{"compound": "GaIn15Zn4O4N16", "space_group": "P1", "system": "gap: own, wavelength: 193, period: 100, width: 30, height: 150", "method": "r2SCAN+rVV10, with independent particles", "optical constant n of the film at a wavelength of 193 nm": 1.99, "193 nm k value of the film": 1.04}